DFT results

At the r²SCAN-L level, tetragonal CaAgAl6 (P4/mmm, #123) shows a unit cell volume (Z = 1) of 157.3 Å³.

According to MACE-MPA-0 (machine-learned potential), monoclinic strontium pyrotantalate (C2/m, #12) has a unit-cell volume of 403.3 Å³ and a number of formula units Z of 2.